CsCuMn2Cl8 (space group P-3) by r2SCAN+U+rVV10 => spin splitting between the valence band edges 0.48 eV, energy separation between the spin-up and spin-down conduction band minima 3.87 eV
CrCoS<sub>3</sub> (space group P2<sub>1</sub>/m, #11) by r²SCAN => spin splitting between the valence band edges 0.31 eV, energy separation between the spin-up and spin-down conduction band minima 0.31 eV
EuMgRuH6 (space group F-43m) by r²SCAN => spin splitting between the valence band edges 2.76 eV, energy separation between the spin-up and spin-down conduction band minima 0.09 eV
Mn2Cm3Sb3O14 (space group R-3m) by r2SCAN+U => spin splitting between the valence band edges 0.59 eV, energy separation between the spin-up and spin-down conduction band minima 0.14 eV
PuLi<sub>2</sub>NaCl<sub>8</sub> (space group P-1, #2) by r2SCAN+U => spin splitting between the valence band edges 0.03 eV, energy separation between the spin-up and spin-down conduction band minima 0.90 eV
NiNdB<sub>5</sub>O<sub>10</sub> (space group P2<sub>1</sub>/c, #14) by r2SCAN+U => spin splitting between the valence band edges 0.15 eV, energy separation between the spin-up and spin-down conduction band minima 2.41 eV
PuCs<sub>4</sub>Br<sub>6</sub> (space group Cmce, #64) by r2SCAN+U => spin splitting between the valence band edges 4.26 eV, energy separation between the spin-up and spin-down conduction band minima 0.12 eV
MoVCrO<sub>6</sub> (space group P4<sub>2</sub>nm, #102) by r2SCAN+U => spin splitting between the valence band edges 0.84 eV, energy separation between the spin-up and spin-down conduction band minima 1.15 eV